First-principles data

DFT (r2SCAN) gives Ag1 O6 Pt1 Te1 [#15] a ΔH_f of -0.70 eV per atom.
hybrid DFT (HSE06) predicts that NaCsTe [F-43m] has a computed smallest valence-to-conduction band gap at the same k-point of 2.618 eV.
HISS gives SrCa2Zn2 [Cmmm] a D(E) averaged from about 0.2 eV below to about 0.2 eV above E_F of 0.626 states/eV per atom.
DFT (r2SCAN) gives 12R-Cs2NaAlF6 an elastic tensor component C11 of 70.6 GPa, an elastic tensor component C12 of 28.2 GPa, an elastic tensor component C13 of 24.8 GPa, an elastic tensor component C33 of 75.2 GPa, an elastic tensor component C44 of 19.7 GPa and an elastic tensor component C14 of -2.4 GPa.